| compound | space group | case | method | remark | ⟨Γ/ω⟩ (phonon BTE, r2SCAN, 300 K) [%] |
|---|---|---|---|---|---|
| AgBiSbAs₅P₈ | #62 | temperature: 300 | Boltzmann equation in r2SCAN | relaxed again to an a axis 6% longer than its try's | 4.4 |
| CsB₃O₅ (cesium triborate) | #76 | temperature: 300 | Boltzmann equation in r2SCAN | - | 22.8 |